| formula | symmetry | theory | result |
|---|---|---|---|
| Mn3GeC | I4/mcm | r²SCAN | cell volume (Z = 4) 232.6 Å³ |
| InBiS<sub>2</sub> | R-3m | r²SCANh | cell volume (hexagonal axes) 315.2 Å³; number of atoms in the cell 12 |
| LiAgAl<sub>2</sub>Sn<sub>2</sub>Se<sub>8</sub> | Imm2 | r²SCAN | cell volume (28 atoms) 662.2 Å³ |
| Hf<sub>6</sub>NiAl<sub>2</sub> | P-62m | PET-OMat-S (machine-learned potential) | cell volume (9 atoms) 176.5 Å³; volume per atom 19.61 Å³ |
| LaScSi<sub>2</sub>O<sub>7</sub> | C2 | PET-MAD-S 1.6+D3(BJ) (machine-learned potential) | cell volume 277.4 Å³; number of formula units Z 2; volume per atom 12.61 Å³ |
| Sn<sub>2</sub>SSe | R-3m | PBE | cell volume (hexagonal axes) 316.6 Å³; number of formula units Z 3; volume per atom 26.38 Å³ |
| MnAgIn<sub>2</sub>Se<sub>3</sub>S | Cm | PBEsol | cell volume 418.0 Å³; number of atoms in the cell 16; volume per atom 26.12 Å³ |
| Cu3NbSe3Te | R3m | r²SCAN | cell volume (hexagonal axes, 24 atoms) 567.4 Å³ |
| Li<sub>2</sub>O | Fm-3m | r²SCAN | cell volume 96.36 Å³; number of atoms in the cell 12 |
| Ag<sub>2</sub>In<sub>2</sub>Se<sub>3</sub>S | C2 | r²SCAN+rVV10 | cell volume 422.9 Å³; number of formula units Z 2; volume per atom 26.43 Å³ |
| MoSnO<sub>4</sub> | P2<sub>1</sub>3 | PBEsol | cell volume (24 atoms) 384.9 Å³ |
| Hf2Pb | I4/mmm | r²SCAN+SOC | cell volume (Z = 2) 133.7 Å³ |
| SrLa<sub>4</sub>Cd<sub>2</sub> | I4/mmm | r²SCAN | cell volume (14 atoms) 479.5 Å³; volume per atom 34.25 Å³ |
| γ-Si3N4 | Fd-3m | PBE | cell volume 472.8 Å³; number of formula units Z 8 |
| Nb<sub>4</sub>SiC<sub>3</sub> | P6<sub>3</sub>/mmc | r²SCAN | cell volume 201.3 Å³; number of formula units Z 2 |
| Hf<sub>3</sub>ZrSe<sub>4</sub>H<sub>8</sub> | R3m | r²SCAN | cell volume (hexagonal axes) 579.0 Å³; number of formula units Z 3 |
| RbHgNO3Cl2 | P63/mmc | SevenNet-l3i5 (machine-learned potential) | cell volume 351.7 Å³; number of atoms in the cell 16 |
| rock-salt ZnTe | - | WC | cell volume (Z = 4) 186.9 Å³ |
| Co<sub>3</sub>RhAl<sub>4</sub> | Im-3m | r²SCAN | cell volume 189.0 Å³; number of formula units Z 2 |
| ThSnTe<sub>3</sub> | P2<sub>1</sub>/m | PBEsol | cell volume (Z = 2) 325.6 Å³ |
| TaSbO<sub>5</sub> | I4mm | SevenNet-0 (machine-learned potential) | cell volume (14 atoms) 263.9 Å³ |
| B2 CoSi | - | MACE-MPA-0 (machine-learned potential) | cell volume 20.81 Å³; number of formula units Z 1; volume per atom 10.41 Å³ |
| GdMgAu<sub>5</sub> | I-4m2 | r²SCAN | cell volume (Z = 2) 270.2 Å³ |
| K2Mg3H8 | C2/m | r²SCAN | cell volume (Z = 2) 376.2 Å³ |
| Ti<sub>2</sub>Co<sub>3</sub>CuGa<sub>2</sub> | Pn-3m | r²SCAN | cell volume (Z = 2) 201.3 Å³ |
| Cd<sub>2</sub>Zn<sub>3</sub>In<sub>2</sub>Ga<sub>3</sub>As<sub>5</sub>S<sub>5</sub> | Pmm2 | r²SCAN | cell volume 466.6 Å³; number of formula units Z 1 |
| GaNbO<sub>4</sub> | F-43m | r²SCAN+D3(BJ) | cell volume (24 atoms) 597.3 Å³ |
| HfNi<sub>6</sub>Si<sub>4</sub> | R-3m | r²SCAN | cell volume (hexagonal axes) 388.1 Å³; number of formula units Z 3 |
| VSTe | I2<sub>1</sub>2<sub>1</sub>2<sub>1</sub> | MACE-MPA-0 (machine-learned potential) | cell volume 346.7 Å³; number of formula units Z 4 |
| Co<sub>2</sub>WCrO<sub>8</sub> | P2 | SevenNet-l3i5 (machine-learned potential) | cell volume (Z = 1) 118.2 Å³ |
| InAl<sub>4</sub>Sb<sub>5</sub> | I-4 | r²SCAN+rVV10 | cell volume 602.8 Å³; number of formula units Z 2 |
| CaMg<sub>2</sub>H<sub>6</sub> | P4/mmm | r²SCAN+rVV10 | cell volume 104.9 Å³; number of atoms in the cell 9 |